Calculated properties

Crystal & Space group & Method & E_nonpolar − E_polar [meV/atom] \\
\hline
rhombohedral WScN₃ & R3c & r²SCAN & 128 \\